RhGaGe₂ (space group Cmcm) was studied in r2SCAN meta-GGA, where its mean Bader charge (Rh) equals -0.74 e, its mean Bader charge (Ga) equals 0.52 e and its mean Bader charge (Ge) equals 0.11 e.
SrNi₂GeP (space group I4mm) was studied in r2SCAN meta-GGA, where its mean Bader charge (Sr) equals 1.39 e, its mean Bader charge (Ni) equals -0.11 e, its mean Bader charge (Ge) equals -0.35 e and its mean Bader charge (P) equals -0.81 e.
LaAgO₃ (space group R3̄c) was studied in r2SCAN meta-GGA, where its mean Bader charge (Ag) equals 1.19 e, its mean Bader charge (La) equals 2.17 e and its mean Bader charge (O) equals -1.12 e.
Within r2SCAN meta-GGA, Mg₁₁Pd₄Pt₉ (space group Cmmm) is found to have a mean Bader charge (Mg) of 1.62 e, a mean Bader charge (Pd) of -0.87 e and a mean Bader charge (Pt) of -1.59 e.
Within r2SCAN meta-GGA, ScZr₂P₂ (space group P4/mbm) is found to have a mean Bader charge (Sc) of 1.31 e, a mean Bader charge (Zr) of 1.20 e and a mean Bader charge (P) of -1.85 e.
Ba₂AgAl₃Ge₄ (space group P4̄m2) was studied in r2SCAN meta-GGA, where its mean Bader charge (Ba) equals 1.24 e, its mean Bader charge (Ag) equals -0.29 e, its mean Bader charge (Al) equals 1.32 e and its mean Bader charge (Ge) equals -1.54 e.
Ca₂Ce₃PuN₆ (space group C2/m) was studied in r2SCAN meta-GGA, where its mean Bader charge (Ca) equals 1.45 e, its mean Bader charge (Ce) equals 1.89 e, its mean Bader charge (Pu) equals 1.88 e and its mean Bader charge (N) equals -1.74 e.
Within r2SCAN meta-GGA, SrZrSiO₅ (space group C2/c) is found to have a mean Bader charge (Sr) of 1.66 e, a mean Bader charge (Zr) of 2.72 e, a mean Bader charge (Si) of 3.31 e and a mean Bader charge (O) of -1.54 e.